First-principles data

According to r²SCAN, Au5TiZn4 [No. 47] has a minimum Au–Zn interatomic distance of 2.70 Å and a minimum Ti–Au interatomic distance of 2.82 Å.
According to r²SCAN, V5CrRu2 [I4/mmm] has an average interband ε₂ between 800 and 2500 nm of 49.